Computed values

When NaTi(HPO4)(PO4) (Pc) is calculated with r2SCAN+U, the formation energy is -2.5 eV per atom.